We ran r²SCAN on Na3Ca3IO8 (R-3m) and found that its n-type DOS effective mass is 0.55 m_e, its effective density of states at the conduction band edge at 300 K is 1e+19 per cm³, its gap to the next-higher conduction band is 3.95 eV, its hole eff. mass is 3.8 m_e, its hole DOS effective mass is 6.6 m_e and its effective valence band density of states (300 K) is 4.2e+20 per cm³.